Calculated properties

Ga₂BSb₃ (P3m1, no. 156)
functional: PET-OMAD-S (machine-learned potential)
min. optical phonon freq. at Γ (imag. as negative): 38.93 1/cm
average linear CTE at room temperature: 6.210 ×10⁻⁶ K⁻¹
CTE perpendicular to c at room temperature: 7.813 ×10⁻⁶ K⁻¹
linear expansion coefficient α∥c at room temperature: 3.003 ×10⁻⁶ K⁻¹
Grüneisen coefficient at a temperature of 300 K: 0.729
isobaric heat capacity at room temperature: 136.92 J/(mol K)

Ga₂O₃ (R3̄, no. 148)
functional: PET-OMAD-S (machine-learned potential)
min. optical phonon freq. at Γ (imag. as negative): 130.3 1/cm
average linear CTE at room temperature: 6.855 ×10⁻⁶ K⁻¹
Grüneisen coefficient at a temperature of 300 K: 1.096
isobaric heat capacity at room temperature: 95.65 J/(mol K)
entropy at 298.15 K: 89.25 J/(mol K)
observed: Ga2O3 (C2/m): linear thermal expansion coefficient = 7 10⁻⁶/K, heat capacity = 91.8 J/(mol K) (298 K); Ga2O3 (β, monoclinic, C2/m): standard entropy = 85 J/(mol K)

delafossite AgAlO₂ (R3̄m, no. 166), at 12 GPa
functional: PBEsol
min. optical phonon freq. at Γ (imag. as negative): 90.92 1/cm
CTE perpendicular to c at room temperature: 6.795 ×10⁻⁶ K⁻¹
isobaric heat capacity at room temperature: 70.60 J/(mol K)
entropy at 298.15 K: 65.56 J/(mol K)

AgAlSeTe (I2₁2₁2₁, no. 24)
functional: PET-OMAD-S (machine-learned potential)
min. optical phonon freq. at Γ (imag. as negative): 19.16 1/cm
average linear CTE at room temperature: 3.764 ×10⁻⁶ K⁻¹
Grüneisen coefficient at a temperature of 300 K: 0.398
isobaric heat capacity at room temperature: 93.80 J/(mol K)
entropy at 298.15 K: 162.80 J/(mol K)